First-principles data

VO (Pm-3m), double counting: following, kelvin: 600
functional: PBEsol+DMFT at 600 K, paramagnetic
paramagnetic DMFT band gap: 0.0 eV
DMFT quasiparticle mass enhancement m*/m_b: 1.6
γ per formula unit (DMFT): 5.3 mJ/(mol K²)
largest PM-state long-lived site magnetic moment along one axis calculated with DMFT: 0.4 μB
largest equal-time local moment along one axis in DMFT: 1.80 μB

NiPd2Au (P4/mmm), double counting: fixed, kelvin: 600
functional: PBEsol+DMFT at 600 K with a fixed double counting, paramagnetic
paramagnetic DMFT band gap: 0.0 eV
largest PM-state long-lived site magnetic moment along one axis calculated with DMFT: 0.7 μB
largest equal-time local moment along one axis in DMFT: 1.07 μB

VPS3 (R-3), double counting: following, kelvin: 600
functional: PBEsol+DMFT at 600 K, paramagnetic
paramagnetic DMFT band gap: 1.5 eV
largest PM-state long-lived site magnetic moment along one axis calculated with DMFT: 2.9 μB
largest equal-time local moment along one axis in DMFT: 3.04 μB

Fe4B (P4/mbm), double counting: fixed, kelvin: 600
functional: PBEsol+DMFT at 600 K with a fixed double counting, paramagnetic
paramagnetic DMFT band gap: 0.0 eV
DMFT persistent local moment: 2.2 μB
instantaneous local moment (DFT+DMFT): 2.57 μB

CrFe2As (Cmcm), double counting: fixed, kelvin: 600
functional: PBEsol+DMFT at 600 K with a fixed double counting, paramagnetic
paramagnetic DMFT band gap: 0.0 eV
largest PM-state long-lived site magnetic moment along one axis calculated with DMFT: 3.2 μB
largest equal-time local moment along one axis in DMFT: 3.49 μB

cubic NiBa2PoO6 (Fm-3m), double counting: following, kelvin: 600
functional: PBEsol+DMFT at 600 K, paramagnetic
paramagnetic DMFT band gap: 0.4 eV
largest PM-state long-lived site magnetic moment along one axis calculated with DMFT: 1.8 μB
largest equal-time local moment along one axis in DMFT: 1.83 μB

polydymite (trinickel tetrasulfide), double counting: fixed, kelvin: 600
functional: PBEsol+DMFT at 600 K with a fixed double counting, paramagnetic
paramagnetic DMFT band gap: 0.0 eV
DMFT quasiparticle mass enhancement m*/m_b: 1.3
γ per formula unit (DMFT): 13.8 mJ/(mol K²)
largest PM-state long-lived site magnetic moment along one axis calculated with DMFT: 0.1 μB
largest equal-time local moment along one axis in DMFT: 1.12 μB

L12 Ni3Mn (Pm-3m), double counting: fixed, kelvin: 1200
functional: PBEsol+DMFT at 1200 K with a fixed double counting, paramagnetic
paramagnetic DMFT band gap: 0.0 eV
largest PM-state long-lived site magnetic moment along one axis calculated with DMFT: 3.4 μB
largest equal-time local moment along one axis in DMFT: 3.59 μB
expt.: Ni3Mn (ordered fcc, Pm-3m): band gap = 0 eV (metallic, no gap)

cubic Ti2CdS4 (Fd-3m), double counting: fixed, kelvin: 600
functional: PBEsol+DMFT at 600 K with a fixed double counting, paramagnetic
paramagnetic DMFT band gap: 0.0 eV
DMFT quasiparticle mass enhancement m*/m_b: 1.8
γ per formula unit (DMFT): 31.0 mJ/(mol K²)
largest PM-state long-lived site magnetic moment along one axis calculated with DMFT: 0.6 μB
largest equal-time local moment along one axis in DMFT: 1.54 μB

orthorhombic Fe2Gd2SiC (Immm)
functional: PBEsol+DMFT at 600 K with a fixed double counting, paramagnetic
paramagnetic DMFT band gap: 0.0 eV
DMFT quasiparticle mass enhancement m*/m_b: 1.4
γ per formula unit (DMFT): 7.8 mJ/(mol K²)
instantaneous local moment (DFT+DMFT): 1.81 μB
DMFT persistent local moment: 0.4 μB

triclinic V3LiS6 (P-1), double counting: fixed, kelvin: 600
functional: PBEsol+DMFT at 600 K with a fixed double counting, paramagnetic
paramagnetic DMFT band gap: 0.0 eV
DMFT quasiparticle mass enhancement m*/m_b: 1.8
γ per formula unit (DMFT): 47.2 mJ/(mol K²)
largest PM-state long-lived site magnetic moment along one axis calculated with DMFT: 0.8 μB
largest equal-time local moment along one axis in DMFT: 1.95 μB

rhombohedral BiFeO3 (R3c), double counting: following, kelvin: 600
functional: PBEsol+DMFT at 600 K, paramagnetic
paramagnetic DMFT band gap: 3.0 eV
largest PM-state long-lived site magnetic moment along one axis calculated with DMFT: 4.7 μB
largest equal-time local moment along one axis in DMFT: 4.72 μB

trigonal Zr4NiS8 (P3m1), double counting: fixed, kelvin: 600
functional: PBEsol+DMFT at 600 K with a fixed double counting, paramagnetic
paramagnetic DMFT band gap: 0.0 eV
DMFT quasiparticle mass enhancement m*/m_b: 2.7
γ per formula unit (DMFT): 7.4 mJ/(mol K²)
largest PM-state long-lived site magnetic moment along one axis calculated with DMFT: 0.6 μB
largest equal-time local moment along one axis in DMFT: 1.05 μB

Ruddlesden-Popper FeSr2O4, double counting: following, kelvin: 600
functional: PBEsol+DMFT at 600 K, paramagnetic
paramagnetic DMFT band gap: 0.0 eV
largest PM-state long-lived site magnetic moment along one axis calculated with DMFT: 3.7 μB
largest equal-time local moment along one axis in DMFT: 3.90 μB

tetragonal Fe2YSi2 (I4/mmm), double counting: fixed, kelvin: 600
functional: PBEsol+DMFT at 600 K with a fixed double counting, paramagnetic
paramagnetic DMFT band gap: 0.0 eV
DMFT quasiparticle mass enhancement m*/m_b: 2.6
γ per formula unit (DMFT): 41.8 mJ/(mol K²)
largest PM-state long-lived site magnetic moment along one axis calculated with DMFT: 1.3 μB
largest equal-time local moment along one axis in DMFT: 2.07 μB

monoclinic Fe2MgTeCl4 (C2), double counting: following, kelvin: 600
functional: PBEsol+DMFT at 600 K, paramagnetic
paramagnetic DMFT band gap: 1.8 eV
largest PM-state long-lived site magnetic moment along one axis calculated with DMFT: 3.8 μB
largest equal-time local moment along one axis in DMFT: 3.84 μB